r2SCAN gives CaZnIn₄ [Cmcm] a cell volume (24 atoms) of 589.0 Å³ and a volume per atom of 24.54 Å³.

PBE predicts that SnSi₅ [Cm] has a conventional cell volume (Z = 2) of 271.2 Å³.

EAM (force field) predicts that NiPtCu3 [Imm2] has a volume of the conventional unit cell (10 atoms) of 117.6 Å³.

r2SCAN gives La₂RhCu₄Ga₃ [P4̄m2] a unit cell volume of 180.4 Å³, a number of atoms in the cell of 10 and a volume per atom of 18.04 Å³.

MS2 predicts that TiHfGa₆ [P4/mmm] has a unit cell volume of 127.9 Å³, a number of atoms in the cell of 8 and a volume per atom of 15.98 Å³.

r2SCAN predicts that K₂O₆BrCl [R3m] has a cell volume (hexagonal axes) of 493.1 Å³ and a number of atoms in the cell of 30.

PBE gives TiMoN₂ [P3̄m1] a volume of the unit cell (Z = 1) of 39.60 Å³.

HSE06 predicts that ScNbO₄ [C2/c] has a unit cell volume (24 atoms) of 262.1 Å³ and a volume per atom of 10.92 Å³.

r2SCAN gives zinc-blende SnGe a unit cell volume (8 atoms) of 230.3 Å³.

vdW-DF2 gives TlGa₄AlSb₆ [P3m1] a volume of the unit cell (Z = 1) of 414.8 Å³.

SOGGA predicts that HfAuSiAs [P4/nmm] has a unit cell volume (8 atoms) of 136.5 Å³ and a volume per atom of 17.06 Å³.

r2SCAN predicts that Ti2Mn2AlC3 [P63/mmc] has a cell volume V (16 atoms) of 172.6 Å³.